Computed values

Au₂GeS₄Zn (#121) by GGA-PBEsol => cell volume per atom 20.7 Å³/atom
AgInMg₂Te₄ (#121), Li_Mg by r2SCAN+rVV10 with HSE06 band edges => E(-1/0) - E_VBM 0.15 eV, E_CBM - E(-1/0) 1.91 eV